At the DFT (r2SCAN) level, the Rb-In compound Rb2In3 (No. 139) shows a net moment of 0.00 μB/formula unit.
According to r2SCAN+rVV10, MgCoS2 (P21/c) has a net moment of 0.00 μB/formula unit.
At the r2SCAN+rVV10 level, the Co-Pt compound Co3Pt (No. 221) shows a net moment of 6.30 μB/formula unit.
At the r2SCAN+rVV10 level, the silver zinc gallium telluride AgZn2GaTe4 (No. 111) shows a net moment of 0.00 μB/formula unit.
According to DFT (r2SCAN), BaI2 (Pmn21) has a net moment of 0.00 μB/formula unit.
According to r2SCAN+U, Rb2Cu3RhF12 (R-3m) has a net moment of 0.00 μB/formula unit.
At the DFT (PBE) level, the lithium tantalum sulfide Li3TaS4 (No. 31) shows a net moment of 0.00 μB/formula unit.
At the DFT (r2SCAN) level, the hafnium tantalum indium boride Hf3TaIn2B6 (No. 156) shows a net moment of 0.00 μB/formula unit.
According to DFT (r2SCAN), the calcium titanium vanadium nitride Ca2TiVN4 (No. 166) (remark: the magnetic order is undecided) has a net moment of 0.00 μB/formula unit.
According to DFT (PBEsol), the Fe-Pt compound FePt (No. 166) has a net moment of 3.13 μB/formula unit.
At the DFT (r2SCAN) level, MgBeSe2 (I-42d) shows a net moment of 0.00 μB/formula unit.
At the r2SCAN+rVV10 level, the lead indium selenide PbIn2Se4 (No. 66) shows a net moment of 0.00 μB/formula unit.
At the HSEsol level, K2BrCl (No. 36) shows a net moment of 0.00 μB/formula unit.
According to DFT (r2SCAN), CaCu5-type Cu5Y has a net moment of 0.00 μB/formula unit.
At the DFT (r2SCAN) level, the manganese silicide Mn5Si (No. 12) shows a net moment of 0.54 μB/formula unit.
At the hybrid DFT (HSE06) level, CuC2N2S2 (No. 2) shows a net moment of 0.00 μB/formula unit.